First-principles data

VNi4Cu3 [I4/mmm] was studied in DFT (r2SCAN), where its bulk modulus equals 203 GPa.
Within DFT (r2SCAN), CoRh₅Zn₄ [P4/mmm, #123] is found to have a bulk modulus of 201 GPa.
Ba4Si3GeO12 [P1] was studied in DFT (PBEsol), where its bulk modulus equals 59 GPa.
Nb₂W₂VC₅ [P3m1, #156] was studied in DFT (PBEsol), where its bulk modulus equals 331 GPa.
Within DFT (r2SCAN), Nb₂CN [R3̄m, #166] is found to have a bulk modulus of 311 GPa.
Within DFT (r2SCAN), D024 TiPt₃ is found to have a bulk modulus of 259 GPa.
Within hybrid DFT (HSE06), BaLaAg₂Zn₂ [P3̄m1, #164] is found to have a bulk modulus of 38 GPa.
CdSnWO₆ [P4₂nm, #102] was studied in PET-OMAD-S (machine-learned potential), where its bulk modulus equals 173 GPa.
Within DFT (r2SCAN), Ti₄NbN₅ [C2/m, #12] is found to have a bulk modulus of 301 GPa.
V₂Pd [P4/nmm, #129] was studied in DFT (r2SCAN), where its bulk modulus equals 167 GPa.
Within DFT (PBEsol), ZrPtRuZn [F4̄3m, #216] is found to have a bulk modulus of 202 GPa.
Within DFT (r2SCAN), Au₇InAl₂ [I4/mmm, #139] is found to have a bulk modulus of 122 GPa.
Ge₂As₂Te₅ [P3̄m1, #164] was studied in r²SCAN+rVV10, where its bulk modulus equals 40 GPa.
Within DFT (r2SCAN), cubic elpasolite Cs₂KYF₆ is found to have a bulk modulus of 34 GPa.
CaZn2 [Imma] was studied in PET-OMat, Reuss's bound at 300 K, on a structure that the potential relaxed and DFT didn't, where its bulk modulus equals 36 GPa.
Within DFT (r2SCAN), CdGeN2 [Pna21] is found to have a bulk modulus of 163 GPa.